Simulation summary

TiAg2Zn4 (Cmmm) / r2SCAN meta-GGA / free-carrier plasma energy without interband screening 5.07 eV / smallest principal Drude plasma energy ħω_p 4.93 eV / position of the lowest plasmon resonance 11.86 eV / Q_LSP (−ε′/ε″) at 633 nm 0.21 / fraction of incident sunlight absorbed by an opaque specimen 35 % / visible transmittance T_vis at a film thickness of 10 nm 15 %
ordered Ta0.5Nb0.5Al2 (F-43m) / GGA-PBEsol / electron-phonon resistivity at 300 K 28 uOhm cm
a-Co66Si20B14 (at.%) / r2SCAN meta-GGA (remark: a learned potential made the glass; this method failed its lab check) / lattice thermal conductivity κL at 300 K 0.88 W/(m·K)
P21/c La2SiO5(010) on Cmc21 BaZnF4(010) / r2SCAN+rVV10 with HSE06 band edges / valence band discontinuity ΔEv (positive if higher in La2SiO5) 2.02 eV / conduction band discontinuity ΔEc (positive if higher in La2SiO5) 1.10 eV